Computed values

trigonal MgPbTe4Zn2 [P3m1, No. 156]; DFT-r2SCAN; reflectance at 589 nm 26.33 %; refractive index at 589 nm 3.019; extinction coefficient at 589 nm 0.489; refractive index at 193 nm 1.509; extinction coefficient at 193 nm 2.178
tetragonal Au2BeF4 [I-42m, No. 121]; OFR2; reflectance at 589 nm 13.63 %; refractive index at 589 nm 2.119; extinction coefficient at 589 nm 0.293; refractive index at 193 nm 1.553; extinction coefficient at 193 nm 0.692
cubic Fe3Ge [Pm-3n, No. 223]; DFT-r2SCAN; reflectance at 589 nm 61.96 %; refractive index at 589 nm 3.493; extinction coefficient at 589 nm 4.068; refractive index at 193 nm 1.919; extinction coefficient at 193 nm 1.957
V2SeS [Pmc21]; DFT-r2SCAN; reflectance at 589 nm 48.77 %; refractive index at 589 nm 3.327; refractive index at 193 nm 2.018; extinction coefficient at 193 nm 2.245